Calculated properties

Compound, Space group, Theory, E_f [eV per atom]
CrMoO4F, P4/nmm, r²SCAN+U, -2.23
Cl6 Pb1 Tl1 Y1, P-31c, r²SCAN+rVV10, -1.93
Pd5PtAl2, Pbam, r²SCAN, -0.62
Mn1 Sb1 Se3, Pnma, r²SCAN+rVV10, -0.53